DFT results

Formula  Symmetry  System  Method  Result
BaMg2RhIn  P4/mmm  -  r2SCAN meta-GGA  permittivity at 633 nm (ε1) 9.6; permittivity at 633 nm (ε2) 11
δ-SrSiO3  -  O_i, at the chemical potential limit most favorable to the defect  r²SCAN with HSE06 band edges  formation energy with Fermi level at valence band top (charge +1) 1.75 eV; formation energy with Fermi level at valence band top (charge 0) 2.55 eV; formation energy with Fermi level at valence band top (charge -1) 5.25 eV; formation energy with Fermi level at valence band top (charge -2) 8.42 eV